1. rhombohedral ScKTeSe (space group R3m, no. 160): r²SCAN+rVV10 effective mass of electrons 0.71 m_0
2. cubic U3PbRb4S12 (space group Im-3m, no. 229): r²SCAN+rVV10 shifted to the HSE06 gap coefficient of direct absorption for 589 nm light 31 per μm, limiting efficiency of a 0.5-micrometre-thick solar cell based on the direct absorption spectrum 32.9 %